Q: What does DFT-PBEsol give for calcium iron iridium germanide (Ca<sub>2</sub>FeIr<sub>4</sub>Ge<sub>3</sub>) (space group P-4m2) (remark: other calculations of this phase find no net moment)?
A: The total spin moment per formula unit is 3.02 μB.

Q: What does r²SCAN+rVV10 give for the Nd-Fe-Ru compound NdFeRu (space group Imma) (remark: 4f moments left out; the magnetic order is undecided)?
A: The total magnetic moment per formula unit is 2.84 μB.

Task: estimate the DFT (r2SCAN) result for Gd2Ru6Zn11 (space group R-3m).
Answer: net magnetic moment 11.16 μB per formula unit

Task: estimate the DFT (r2SCAN) result for B2 ErCd (remark: another spin order may be lower).
Answer: net moment 2.83 μB/formula unit

Q: What does DFT-PBE give for sodium tantalum fluoride (NaTaF<sub>6</sub>) (space group Fm-3m)?
A: The magnetic moment per formula unit is 0.00 μB.

Q: What does SCAN give for FeOCl (space group P2/c)?
A: The net moment is 0.00 μB per formula unit.

Task: estimate the DFT (r2SCAN) result for sodium barium niobium oxide (NaBa<sub>2</sub>Nb<sub>3</sub>O<sub>10</sub>) (space group Amm2).
Answer: net moment per formula unit 0.00 μB

Q: What does DFT (r2SCAN) give for barium manganese phosphide (BaMn<sub>2</sub>P<sub>2</sub>) (space group I4/mmm)?
A: The total spin moment is 0.00 μB/formula unit.

Q: What does PBE+rVV10L give for HfTiV2O8 (space group Imm2) (remark: another spin order may be lower)?
A: The net magnetic moment is 2.00 μB/formula unit.

Task: estimate the r²SCAN+rVV10 result for Na2Sn2I3Br3 (space group R3).
Answer: net magnetic moment 0.00 μB per formula unit

Task: estimate the hybrid DFT (HSE06) result for lithium lutetium oxide (LiLuO<sub>2</sub>) (space group R-3m).
Answer: net moment 0.00 μB per formula unit

Task: estimate the DFT (r2SCAN) result for calcium copper magnesium nitride (Ca<sub>7</sub>Cu<sub>8</sub>MgN<sub>8</sub>) (space group I-4m2).
Answer: total magnetic moment 0.00 μB/formula unit

Q: What does DFT (r2SCAN) give for W<sub>6</sub>Fe<sub>7</sub> μ phase?
A: The total magnetic moment is 0.00 μB/formula unit.

Task: estimate the DFT (r2SCAN) result for Ba4Ag2N (space group P21/m).
Answer: total magnetic moment 0.32 μB per formula unit

Q: What does r²SCAN+rVV10 give for Zn<sub>2</sub>SiSe<sub>4</sub> (space group I-4)?
A: The magnetic moment is 0.00 μB per formula unit.

Task: estimate the DFT (r2SCAN) result for zirconium tin iridium telluride (Zr<sub>2</sub>SnIrTe<sub>2</sub>) (space group P-4m2).
Answer: total magnetic moment per formula unit 0.00 μB